| formula | space group | theory | unit cell volume [Å³] | number of atoms in the cell |
|---|---|---|---|---|
| orthorhombic molybdenum indium gallium oxide (Mo2InGaO8) | Imm2 | hybrid DFT (HSE06) | 269.8 | 24 |